Simulation summary

Q: What does r2SCAN+rVV10 give for a film of tetragonal Ta3B2(100) on tetragonal TbVO4(110) (remark: this method failed a lab check: work of separation)?
A: The interfacial work of separation is 2.11 J m-2.

Q: What does GGA-PBEsol give for Mg4ZnO5 (R-3m) (at 3 GPa) (remark: without LO-TO splitting)?
A: The highest-frequency Γ mode without LO–TO splitting is 679 1/cm.

Q: What does r2SCAN+U give for Ni2P2O7 (C2/m, no. 12)?
A: The maximum sphere-projected spin moment is 1.74 Bohr magnetons.

Q: What does r²SCAN give for Cu4TiS4 (I-42m)?
A: The volume is 17 Å3/atom.

Q: What does r²SCAN give for intermetallic Ni15CuSn4 (P4/mmm, no. 123)?
A: The computed bandgap energy is 0.0 eV.

Task: estimate the r²SCAN result for intermetallic Rh5IrPt2 (I4/mmm, no. 139) (remark: metallic, and in good metals electrons carry most of the heat).
Answer: bulk/shear modulus ratio 1.96, longitudinal acoustic velocity 5.50 km/s, shear wave velocity 3.03 km/s, average sound velocity 3.38 km/s, Debye temperature (Θ_D) 416 K and κ_min 1.1 W/mK

Task: estimate the HSE result for TmAgTe2 (P-421m) (remark: doubtful).
Answer: computed bandgap energy 0.9 eV

Q: What does r²SCAN give for Sc4In3N7 (R3m)?
A: The a-axis length is 3.240 Å, the c-axis lattice parameter is 55.00 Å, the ρ is 6.199 g/cm³, the average nearest-neighbor distance ⟨d_NN⟩ is 2.272 Å, the minimum first-shell distance around Sc is 2.247 Å and the longest Sc–neighbour distance in the first coordination sphere is 2.275 Å.

Q: What does Boltzmann equation in r2SCAN give for Cd2Sn2SbP3 (C2, no. 5)?
A: The proportion of κ_L due to wave-like phonon tunnelling at 300 K (Boltzmann equation, r2SCAN) is 0.00 %, the ratio of κ_L in the most conductive direction to that in the least conductive at 300 K (Boltzmann transport, r²SCAN) is 1.25, the lattice contribution to the thermal conductivity along the least conducting axis at 300 K, calculated by solving the BTE with the r²SCAN functional is 7.84 W/mK, the average frequency-normalised phonon linewidth at 300 K (Boltzmann transport, r2SCAN) is 0.80 % and the average lattice thermal conductivity at 300 K from the Boltzmann transport equation with r2SCAN is 8.80 W/mK.

Q: What does r2SCAN+rVV10 give for a (001)-oriented intermetallic TiV3 surface (Cmcm, no. 63) (film 10.5 angstroms in thickness)?
A: The surface energy per unit area is 2.6 J m-2.

Task: estimate the r2SCAN with HSE06 band edges result for the point defect V_O in RbNa2BO3 (Pmmn, no. 59) (4f site at (0.54, 0.25, 0.66)) (remark: further charges may be stable).
Answer: trap level E_t − E_v (+1/+2) 1.74 eV, trap depth E_c − E_t (+1/+2) 3.11 eV, trap level E_t − E_v (0/+1) 2.73 eV and trap depth E_c − E_t (0/+1) 2.12 eV

Task: estimate the HSE result for Pt on Ga's site in amorphous Ga2O3 (remark: this method missed its lab check; a learned potential made the glass).
Answer: trap level σ over sites (vertical transition 0 → +1, energies from E_v) 0.31 eV, trap level σ over sites (vertical transition -1 → 0, energies from E_v) 0.30 eV, trap level σ over sites (vertical transition -2 → -1, energies from E_v) 0.71 eV and trap level σ over sites (vertical transition -3 → -2, energies from E_v) 0.70 eV

Q: What does r²SCAN give for the magnesium molybdenum boride MgMoB4 (Immm, no. 71)?
A: The volume is 9 Å3/atom.

Task: estimate the r2SCAN+rVV10 result for tetragonal CsPb2Cl5.
Answer: energy of the self-trapped hole level above the valence band maximum 2.24 eV and self-trapping energy for holes 0.55 eV

Q: What does r²SCAN give for intermetallic Ag2AuZn (P4/mmm, no. 123)?
A: The imaginary dielectric function ε_2 (interband only) at 3 eV is 4.8 and the imaginary dielectric function ε_2 (interband only) at 5 eV is 4.3.

Task: estimate the r2SCAN+SOC result for MnGeTe4 (P2/m, no. 10).
Answer: μ_orb of Mn (spins ∥ b) 0.065 Bohr magnetons

Q: What does HSE06+BSE give for MgSnP2O8 (C2/m, no. 12) ((010) in-plane biaxial strain of -1%)?
A: The binding energy of the first direct exciton is 0.702 eV and the refractive index at 589 nm including excitonic effects is 1.792.

Q: What does HISS give for Lu2PbI2 (R-3m) (-2.25% biaxial strain in the (0001) plane, other dimensions held)?
A: The computed bandgap energy is 0.3 eV.

Task: estimate the GGA-PBEsol result for Rh4Bi4Se3S (R3, no. 146).
Answer: aggregate shear-wave velocity V_S 2.431 km/s and Debye temperature from elastic constants 296.0 K

Q: What does r2SCAN+U give for the Ni_Sb + Sb_Ni antisite pair in NiSb2O6 (P42/mnm, no. 136) (charge: 0)?
A: The antisite pair formation energy (nearby sites) is 2.45 eV.

Q: What does r²SCAN give for intermetallic YPt2In3 (P6/mmm, no. 191)?
A: The imaginary dielectric function ε_2 (interband only) at 0.5 eV is 53, the imaginary dielectric function ε_2 (interband only) at 0.75 eV is 29, the imaginary dielectric function ε_2 (interband only) at 1 eV is 17, the imaginary dielectric function ε_2 (interband only) at 1.25 eV is 11, the imaginary dielectric function ε_2 (interband only) at 1.5 eV is 12 and the imaginary dielectric function ε_2 (interband only) at 2 eV is 11.

Task: estimate the r2SCAN+U result for the cesium neptunium fluoride Cs4NpF10 (I4/m, no. 87).
Answer: VBM offset between the two spin channels 0.03 eV and width of the fully spin-polarized energy window above the CBM 0.85 eV

Task: estimate the r²SCAN result for the nickel bismuth sulfide Ni3Bi2S2 (R-3m, no. 166).
Answer: unscreened plasma energy of the conduction electrons 4.84 eV, lowest unscreened intraband plasma energy over electric-field directions 4.74 eV, first (lowest) plasmon energy 18.94 eV, localised surface plasmon Q factor (−ε_1/ε_2) for 633 nm light 0.04, opaque-surface solar absorptance α_sol 41 % and T_lum (film thickness 10 nm) 22 %

Task: estimate the HSE result for the nickel vanadium oxide NiVO4 (C2/m, no. 12).
Answer: effective mass of holes m_h along the highest-mass direction 8.5 m_e, hole DOS effective mass 5.8 m_e and N_v at 300 K 3.5e+20 cm⁻³